Lu2SnTe4 [C2/c]
functional: PET-MAD, harmonic, on a structure that the potential relaxed and DFT didn't
lowest zone-center optical phonon frequency (MLIP, imaginary shown as negative): 43 cm⁻¹
highest Γ-point phonon frequency without LO-TO splitting (machine-learning potential): 143 cm⁻¹
lowest vibrational wavenumber among modes that double the unit cell (machine-learned force field, negative when imaginary): 25 cm⁻¹
largest imaginary phonon frequency from a machine-learning potential (given as negative, 0 if none): 0 cm⁻¹
highest phonon frequency from a machine-learned interatomic potential: 156 cm⁻¹
first moment of the normalised phonon DOS from a machine-learned potential: 91 cm⁻¹

full-Heusler ScPt2Sn
functional: a learned potential, harmonic, on a structure that the potential relaxed and DFT didn't
lowest zone-center optical phonon frequency (MLIP, imaginary shown as negative): 38 cm⁻¹
highest Γ-point phonon frequency without LO-TO splitting (machine-learning potential): 230 cm⁻¹
lowest vibrational wavenumber among modes that double the unit cell (machine-learned force field, negative when imaginary): -22 cm⁻¹
largest imaginary phonon frequency from a machine-learning potential (given as negative, 0 if none): -41 cm⁻¹
highest phonon frequency from a machine-learned interatomic potential: 252 cm⁻¹

B3 H13 Mg2 [Cc, #9]
functional: a learned potential, harmonic, on a structure that the potential relaxed and DFT didn't
lowest zone-center optical phonon frequency (MLIP, imaginary shown as negative): 43 cm⁻¹
highest Γ-point phonon frequency without LO-TO splitting (machine-learning potential): 2491 cm⁻¹
lowest vibrational wavenumber among modes that double the unit cell (machine-learned force field, negative when imaginary): 16 cm⁻¹
largest imaginary phonon frequency from a machine-learning potential (given as negative, 0 if none): 0 cm⁻¹
highest phonon frequency from a machine-learned interatomic potential: 2495 cm⁻¹
first moment of the normalised phonon DOS from a machine-learned potential: 1077 cm⁻¹

Cs1 In1 Si1 Te4 [P2, #3], element: In
functional: PET-OMAD, harmonic (on a structure that the potential relaxed and DFT didn't)
lowest zone-center optical phonon frequency (MLIP, imaginary shown as negative): 38 cm⁻¹
highest Γ-point phonon frequency without LO-TO splitting (machine-learning potential): 396 cm⁻¹
lowest vibrational wavenumber among modes that double the unit cell (machine-learned force field, negative when imaginary): 18 cm⁻¹
largest imaginary phonon frequency from a machine-learning potential (given as negative, 0 if none): 0 cm⁻¹
highest phonon frequency from a machine-learned interatomic potential: 398 cm⁻¹
first moment of the normalised phonon DOS from a machine-learned potential: 120 cm⁻¹

Cu2 O3 Rh1 [C2/m, #12]
functional: PET-OMat, harmonic, on a structure that the potential relaxed and DFT didn't
lowest zone-center optical phonon frequency (MLIP, imaginary shown as negative): 57 cm⁻¹
highest Γ-point phonon frequency without LO-TO splitting (machine-learning potential): 662 cm⁻¹
lowest vibrational wavenumber among modes that double the unit cell (machine-learned force field, negative when imaginary): -40 cm⁻¹
largest imaginary phonon frequency from a machine-learning potential (given as negative, 0 if none): -40 cm⁻¹
highest phonon frequency from a machine-learned interatomic potential: 668 cm⁻¹

H2 Ni1 Ta2 [I4cm, #108], element: H
functional: a learned potential, harmonic, on a structure that the potential relaxed and DFT didn't
lowest zone-center optical phonon frequency (MLIP, imaginary shown as negative): 85 cm⁻¹
highest Γ-point phonon frequency without LO-TO splitting (machine-learning potential): 1380 cm⁻¹
lowest vibrational wavenumber among modes that double the unit cell (machine-learned force field, negative when imaginary): 65 cm⁻¹
largest imaginary phonon frequency from a machine-learning potential (given as negative, 0 if none): 0 cm⁻¹
highest phonon frequency from a machine-learned interatomic potential: 1380 cm⁻¹
first moment of the normalised phonon DOS from a machine-learned potential: 575 cm⁻¹

Cu1 I4 Li1 Tl2 [I-42m, #121], element: Cu
functional: PET-MAD, harmonic (on a structure that the potential relaxed and DFT didn't)
lowest zone-center optical phonon frequency (MLIP, imaginary shown as negative): 21 cm⁻¹
highest Γ-point phonon frequency without LO-TO splitting (machine-learning potential): 273 cm⁻¹
lowest vibrational wavenumber among modes that double the unit cell (machine-learned force field, negative when imaginary): 20 cm⁻¹
largest imaginary phonon frequency from a machine-learning potential (given as negative, 0 if none): 0 cm⁻¹
highest phonon frequency from a machine-learned interatomic potential: 286 cm⁻¹
first moment of the normalised phonon DOS from a machine-learned potential: 83 cm⁻¹

B6 Ca2 O11 [P21/c, #14], element: Ca
functional: a learned potential, harmonic, on a structure that the potential relaxed and DFT didn't
lowest zone-center optical phonon frequency (MLIP, imaginary shown as negative): 89 cm⁻¹
highest Γ-point phonon frequency without LO-TO splitting (machine-learning potential): 1478 cm⁻¹
lowest vibrational wavenumber among modes that double the unit cell (machine-learned force field, negative when imaginary): 62 cm⁻¹
largest imaginary phonon frequency from a machine-learning potential (given as negative, 0 if none): 0 cm⁻¹
highest phonon frequency from a machine-learned interatomic potential: 1503 cm⁻¹
first moment of the normalised phonon DOS from a machine-learned potential: 649 cm⁻¹

Ga1 Ir3 Si1 Sr1 [P-6m2, #187], element: Sr
functional: PET-MAD, harmonic (on a structure that the potential relaxed and DFT didn't)
lowest zone-center optical phonon frequency (MLIP, imaginary shown as negative): 89 cm⁻¹
highest Γ-point phonon frequency without LO-TO splitting (machine-learning potential): 393 cm⁻¹
lowest vibrational wavenumber among modes that double the unit cell (machine-learned force field, negative when imaginary): -45 cm⁻¹
largest imaginary phonon frequency from a machine-learning potential (given as negative, 0 if none): -45 cm⁻¹
highest phonon frequency from a machine-learned interatomic potential: 412 cm⁻¹

K4 Te3 [R-3m, #166]
functional: a learned potential, harmonic, on a structure that the potential relaxed and DFT didn't
lowest zone-center optical phonon frequency (MLIP, imaginary shown as negative): 34 cm⁻¹
highest Γ-point phonon frequency without LO-TO splitting (machine-learning potential): 132 cm⁻¹
lowest vibrational wavenumber among modes that double the unit cell (machine-learned force field, negative when imaginary): 21 cm⁻¹
largest imaginary phonon frequency from a machine-learning potential (given as negative, 0 if none): 0 cm⁻¹
highest phonon frequency from a machine-learned interatomic potential: 156 cm⁻¹
first moment of the normalised phonon DOS from a machine-learned potential: 93 cm⁻¹

Hf3 Ir1 [I-42m, #121]
functional: a learned potential, harmonic, on a structure that the potential relaxed and DFT didn't
lowest zone-center optical phonon frequency (MLIP, imaginary shown as negative): 47 cm⁻¹
highest Γ-point phonon frequency without LO-TO splitting (machine-learning potential): 153 cm⁻¹
lowest vibrational wavenumber among modes that double the unit cell (machine-learned force field, negative when imaginary): 12 cm⁻¹
largest imaginary phonon frequency from a machine-learning potential (given as negative, 0 if none): 0 cm⁻¹
highest phonon frequency from a machine-learned interatomic potential: 159 cm⁻¹
first moment of the normalised phonon DOS from a machine-learned potential: 105 cm⁻¹

pyrochlore Y2Ge2O7
functional: a learned potential, harmonic, on a structure that the potential relaxed and DFT didn't
lowest zone-center optical phonon frequency (MLIP, imaginary shown as negative): 96 cm⁻¹
highest Γ-point phonon frequency without LO-TO splitting (machine-learning potential): 781 cm⁻¹
lowest vibrational wavenumber among modes that double the unit cell (machine-learned force field, negative when imaginary): 98 cm⁻¹
largest imaginary phonon frequency from a machine-learning potential (given as negative, 0 if none): 0 cm⁻¹
highest phonon frequency from a machine-learned interatomic potential: 807 cm⁻¹
first moment of the normalised phonon DOS from a machine-learned potential: 401 cm⁻¹